PBEsol predicts that Cu2InBSe4 in I-4 (carriers: holes, per-atom: 0.1) has a superconducting temperature with 0.1 holes per atom of 0.4 K, a superconducting temperature by anisotropic theory with 0.1 holes per atom of 0.6 K, an electron-phonon coupling λ with 0.1 holes per atom of 0.38 and a logarithmic mean energy of the phonons that couple with 0.1 holes per atom of 14.5 meV.